Calculated properties

Q: What does r2SCAN+rVV10 give for C14H12ClNO3 in #2?
A: The minimum H–N interatomic distance is 1.05 Å, the minimum C–H interatomic distance is 1.08 Å, the minimum C–O interatomic distance is 1.21 Å, the minimum C–N interatomic distance is 1.33 Å, the first-neighbor distance r(C–C) is 1.35 Å and the minimum C–Cl interatomic distance is 1.74 Å.

Task: estimate the r2SCAN+rVV10 result for orthorhombic Sc2Se3(111) covered by tetragonal TiAlN2(001) [rock salt (100)].
Answer: shortest nearest-neighbor distance across the interface 2.55 Å and interface dipole potential -3.38 eV

Task: estimate the DFT-PBEsol result for LaCu2Sn3 in #191 (at the lattice parameters of LaCu2Ga3).
Answer: density of states within about 0.2 eV of the Fermi energy 0.280 states/eV per atom

Q: What does r2SCAN with spin–orbit coupling give for monoclinic gallium telluride in #12?
A: The undoped electrical conductivity over relaxation time at 600 K is 2.9e-05 ×10¹⁸ per Ω m s and the undoped electrical conductivity over relaxation time at 900 K is 0.0034 ×10¹⁸ per Ω m s.

Q: What does DFT-r2SCAN give for MnPt2(112) surface in #141?
A: The work function Φ is 4.72 eV.

Task: estimate the r2SCAN+rVV10 with HSE06 band edges result for Ba on K's site in K2AgSbS4 in Pnn2 (site 2a at 0 0 0, in the growth that favours it most).
Answer: defect formation energy ΔH_D,q (q = +1, E_F = E_V) -0.30 eV

Q: What does DFT-r2SCAN give for RhPd4 in R-3m?
A: The modulus of elasticity in shear is 71.5 GPa, the E-modulus is 190 GPa, the Poisson's ratio ν is 0.33, the density is 11.9 g/cm³, the bulk modulus B is 190 GPa and the A_U is 1.1.

Q: What does DFT-r2SCAN give for Y2ScRu in Pnma?
A: The modulus of elasticity in shear is 31.2 GPa, the E-modulus is 81.0 GPa, the Poisson's ratio ν is 0.30, the density is 5.36 g/cm³, the bulk modulus B is 66.1 GPa and the A_U is 0.12.

Task: estimate the r2SCAN+U+rVV10, corrected for spin-orbit coupling result for FeI2 in P-3m1.
Answer: E_form -0.41 eV atom⁻¹
Experiment gives it a formation enthalpy of -113 kJ/mol (298 K).

Q: What does r2SCAN+rVV10 give for K3TlTe2 in #72?
A: The 3p-projected electron count per K site in the occupied bands is 6.0, the occupied K 3p band center relative to the valence band maximum is -14.43 eV, the 6s-projected electron count per Tl site in the occupied bands is 1.9, the occupied Tl 6s band center relative to the valence band maximum is -5.26 eV, the 6p-projected electron count per Tl site in the occupied bands is 1.3 and the 5s-projected electron count per Te site in the occupied bands is 1.8.

Q: What does DFT-r2SCAN give for wurtz-stannite Ag2HgGeS4?
A: The net magnetization is 0.00 μB per atom.

Task: estimate the r2SCAN with HSE06 band edges result for Ce on Bi's site in Sr2Bi2O5 in P21/m (site 2e at 0.62 0.25 0.04, in the growth that favours it most) (remark: further charges may be stable).
Answer: defect formation energy ΔH_D,q (q = +1, E_F = E_V) -0.68 eV

Q: What does r2SCAN with spin–orbit coupling give for n-type conduction in LuBi2O4Cl in #123?
A: The Seebeck coefficient at 600 K and a carrier concentration of 1e+18 cm⁻³ is -438 μV K⁻¹, the Seebeck coefficient at 600 K and a carrier concentration of 1e+19 cm⁻³ is -245 μV K⁻¹ and the Seebeck coefficient at 600 K and a carrier concentration of 1e+20 cm⁻³ is -90 μV K⁻¹.

Q: What does DFT-r2SCAN give for YPdAu2(100) surface in #59 (outermost layer YPdAu2, subsurface YPdAu2)?
A: The shift of the outer Y atoms toward the vacuum, relative to the slab midplane is -0.04 Å, the shift of the outer Pd atoms toward the vacuum, relative to the slab midplane is -0.14 Å and the shift of the outer Au atoms toward the vacuum, relative to the slab midplane is 0.02 Å.

Q: What does r2SCAN+rVV10 give for LaYSb2 in #166?
A: The reflectivity (450 nm) is 38 %, the reflectivity (550 nm) is 38 %, the reflectivity (633 nm) is 37 % and the reflectivity (650 nm) is 37 %.

Task: estimate the DFT-HSE06 result for ScAgCuIn in F-43m.
Answer: minimum optical phonon frequency ω_min at the Γ point (imaginary modes negative) 104.0 cm^-1